Calculated properties

At the r²SCAN level, ZrTiAu2Al2 (C2/m) shows a crystal density of 9.377 g/cc, a nearest-neighbor distance averaged over all atoms of 2.691 Å, an average distance from Ti to its 14 nearest neighbors of 2.944 Å and an average distance from Zr to its 14 nearest neighbors of 3.042 Å.
According to r²SCAN, orthorhombic Nb6GaSn (Amm2) has a ρ × λ (worst axis) of 31.3 ×10⁻¹⁶ Ω m².
According to r²SCAN, monoclinic Mg2MnWO6 (P2_1/c) (remark: doubtful: it includes the strain energy of another functional's geometry) has a ΔH_f of -2.5 eV per atom.
According to r²SCAN, LuAgSn (P-62m) has a crystal density of 9.87 g/cc, an E_hull (compound itself excluded from the hull) of 15 meV/atom, an E_coh of 4.02 eV per atom and a total DOS at the Fermi energy of 0.13 per eV per atom.